Calculated properties

| compound | symmetry | method | result |
|---|---|---|---|
| BaO6SrTiZr | Pmmm | SevenNet-0 (machine-learned potential) | volume of the conventional unit cell 138.9 Å³; number of atoms in the cell 10 |
| trigonal F6Li2Zr | - | MS2 | unit cell volume 98.64 Å³; number of atoms in the cell 9; volume per atom 10.96 Å³ |
| O6PbSn2Zr | P4/mmm | GGA-PBEsol | conventional cell volume (10 atoms) 147.0 Å³ |
| Al3Au3Os2 | P4/mmm | r²SCAN | unit-cell volume (Z = 1) 120.6 Å³ |
| Co4Cr2P3 | P-6 | r²SCAN | unit cell volume 301.9 Å³; number of atoms in the cell 27 |
| HfInScZr | P4/nmm | r²SCAN | conventional cell volume (Z = 2) 179.1 Å³; volume per atom 22.39 Å³ |
| CGaZr2 | C2/m | PET-OMAD-S (machine-learned potential) | unit cell volume (8 atoms) 131.6 Å³ |
| NaSrGeNbO6 | R3 | r²SCAN | unit cell volume (hexagonal axes) 343.8 Å³; number of formula units Z 3 |
| βII-FeLi2O4Si | - | r²SCAN+U | unit cell volume 164.2 Å³; number of atoms in the cell 16; volume per atom 10.26 Å³ |
| O6Ti2Zr | C222 | rigid-ion Morse (force field) | cell volume V (Z = 2) 392.1 Å³; volume per atom 21.78 Å³ |
| AsO4Sb | P21/m | r²SCAN | unit cell volume 183.4 Å³; number of formula units Z 2 |
| CoPt3V2 | Cmmm | r²SCAN | unit-cell volume (Z = 2) 168.1 Å³; volume per atom 14.01 Å³ |
| AsISr2 | R-3m | r²SCAN | cell volume V (hexagonal axes) 434.1 Å³; number of formula units Z 3 |
| Ba2Ca4Ni | I4/mmm | r²SCAN | unit-cell volume 670.0 Å³; number of formula units Z 2; volume per atom 47.86 Å³ |
| GeNa2PbSe2Te2 | Fmm2 | DFT-LDA | cell volume (Z = 4) 842.2 Å³; volume per atom 26.32 Å³ |
| AlAu2Ga4InLa2 | Pmm2 | GGA-PBEsol | conventional cell volume (10 atoms) 208.4 Å³; volume per atom 20.84 Å³ |